Computed values

r2SCAN run on tetragonal Nb₂FeCo₉ [P4/mmm] finished: E_above_hull = 84 meV atom⁻¹, cohesive energy of the solid = 5.00 eV per atom, Fermi-level density of states = 0.47 per eV per atom, band-structure Sommerfeld coefficient γ_band = 13.2 mJ/(mol K²), crystallographic density Dx = 9.14 g/cm3
r2SCAN run on hexagonal Zr₂Ti₃Al [P-62c] finished: E_above_hull = 27 meV atom⁻¹, cohesive energy of the solid = 5.01 eV per atom, Fermi-level density of states = 1.02 per eV per atom, band-structure Sommerfeld coefficient γ_band = 14.34 mJ/(mol K²), crystallographic density Dx = 5.13 g/cm3
r2SCAN run on PuNi4 [C2/m] finished: E_above_hull = 1 meV atom⁻¹, cohesive energy of the solid = 4.61 eV per atom, Fermi-level density of states = 0.97 per eV per atom, band-structure Sommerfeld coefficient γ_band = 11.40 mJ/(mol K²), crystallographic density Dx = 11.74 g/cm3, formation energy with SOC = -0.265 eV per atom [measured: density 11.3 g/cm³ (PuNi4 type, monoclinic, X-ray)]
r2SCAN run on rhombohedral Na₄Pu₃VS₈ [R-3m] finished: E_above_hull = 22 meV atom⁻¹, cohesive energy of the solid = 4.41 eV per atom, Fermi-level density of states = 0.65 per eV per atom, band-structure Sommerfeld coefficient γ_band = 24.6 mJ/(mol K²), crystallographic density Dx = 5.25 g/cm3, formation energy with SOC = -1.758 eV per atom